Crystal & Symmetry & Theory & Unit-cell volume [Å³] & Number of atoms in the cell \\
\hline
TaNb$_5$C$_6$ & Amm2, no. 38 & r2SCAN meta-GGA & 278.1 & 24 \\